C8H8BrNO4S (space group P-1) / r²SCAN+SOC / spin splitting of the valence band: 0.00 meV / coefficient α of the SOC-induced valence-band spin splitting: 0.00 eV Å / conduction-electron spin splitting: 0.00 meV / conduction-band spin-splitting coefficient α: 0.00 eV Å
SrRh3P3 (space group C2/m) / r2SCAN / interband imaginary permittivity ε″ at 3 eV: 11 / interband imaginary permittivity ε″ at 5 eV: 5.8
TiSi3TaC5 (space group P3m1), Zr substituting for Ta, 1 in 4 / HSE06 (remark: doubtful: it includes the strain energy of another functional's geometry) / energy of substitution: 0.10 eV
Sc4PtAl (space group F-43m) / r2SCAN / net spin moment: 0.17 μB per atom